1. Na4Y3MoO8 [R-3m]: r²SCAN+U shifted to the HSE06 gap refractive index at 589 nm (across c) 2.02, refractive index at 589 nm (along c) 1.90
2. rhombohedral cadmium diiodide [#166]: r²SCAN shifted to the HSE06 gap+SOC refractive index at 589 nm (across c) 2.36, refractive index at 589 nm (along c) 2.33 [observed: CdI2 (phase not stated): refractive index 2.7 (at 600 nm)]